DFT results

compound; symmetry; method; binding energy per atom relative to free atoms (SOC included) [eV/atom]
C8H26O4Pt2; P-1; r2SCAN+rVV10; 3.91